Computed values

Zn4AgBa2Ge3 (P-4m2, #115)
functional: DFT (r2SCAN)
interband ε2 (3 eV): 16
interband ε2 (5 eV): 6.2

GaZn2Rh4Mg (P4/mmm, #123)
functional: DFT (r2SCAN)
interband ε2 (0.5 eV): 31
interband ε2 (0.75 eV): 21
interband ε2 (1 eV): 17
interband ε2 (1.25 eV): 12
interband ε2 (1.5 eV): 11
interband ε2 (2 eV): 13

Pd5Ga (Cmmm)
functional: DFT (r2SCAN)
interband ε2 (3 eV): 11
interband ε2 (5 eV): 5.8

NiZr2Mg (P4mm, #99)
functional: DFT (r2SCAN)
interband ε2 (0.5 eV): 35
interband ε2 (0.75 eV): 51
interband ε2 (1 eV): 43
interband ε2 (1.25 eV): 44
interband ε2 (1.5 eV): 31
interband ε2 (2 eV): 24

GaNiIr2 (Fm-3m, #225)
functional: DFT (r2SCAN)
interband ε2 (0.5 eV): 11
interband ε2 (0.75 eV): 9.0
interband ε2 (1 eV): 13
interband ε2 (1.25 eV): 26
interband ε2 (1.5 eV): 33
interband ε2 (2 eV): 30

La2Pd6Sb (C2/m)
functional: DFT (r2SCAN)
interband ε2 (0.5 eV): 57
interband ε2 (0.75 eV): 37
interband ε2 (1 eV): 27
interband ε2 (1.25 eV): 23
interband ε2 (1.5 eV): 21
interband ε2 (2 eV): 16

RuRh2Au (P4/mmm)
functional: DFT (r2SCAN)
interband ε2 (0.5 eV): 167
interband ε2 (0.75 eV): 111
interband ε2 (1 eV): 99
interband ε2 (1.25 eV): 71
interband ε2 (1.5 eV): 52
interband ε2 (2 eV): 30

SrGa2Al (Pnma)
functional: DFT (r2SCAN)
interband ε2 (0.5 eV): 19
interband ε2 (0.75 eV): 16
interband ε2 (1 eV): 28
interband ε2 (1.25 eV): 20
interband ε2 (1.5 eV): 21
interband ε2 (2 eV): 22

Al9Ag2Ca3 (Immm, #71)
functional: DFT (r2SCAN)
interband ε2 (3 eV): 17
interband ε2 (5 eV): 4.2

Y2MgPt4Si3 (P-4m2)
functional: DFT (r2SCAN)
interband ε2 (0.5 eV): 77
interband ε2 (0.75 eV): 39
interband ε2 (1 eV): 29
interband ε2 (1.25 eV): 21
interband ε2 (1.5 eV): 13
interband ε2 (2 eV): 9.6

Mg2Ag5In2 (Amm2)
functional: DFT (r2SCAN)
interband ε2 (3 eV): 9.9
interband ε2 (5 eV): 1.8

FeNi2Al3 (P4/mmm)
functional: DFT (r2SCAN)
interband ε2 (0.5 eV): 49
interband ε2 (0.75 eV): 36
interband ε2 (1 eV): 25
interband ε2 (1.25 eV): 23
interband ε2 (1.5 eV): 17
interband ε2 (2 eV): 14

ordered PtSb0.5As0.5 (P3m1, #156)
functional: DFT (r2SCAN)
interband ε2 (3 eV): 9.2
interband ε2 (5 eV): 6.4

In4Au6Ba (P-6, #174)
functional: DFT (r2SCAN)
interband ε2 (0.5 eV): 121
interband ε2 (0.75 eV): 80
interband ε2 (1 eV): 47
interband ε2 (1.25 eV): 34
interband ε2 (1.5 eV): 25
interband ε2 (2 eV): 13

In3AgTi4 (I4/mmm, #139)
functional: DFT (r2SCAN)
interband ε2 (3 eV): 13
interband ε2 (5 eV): 15

Pt3ScLa2Si4 (P-4m2, #115)
functional: DFT (r2SCAN)
interband ε2 (3 eV): 11
interband ε2 (5 eV): 9.0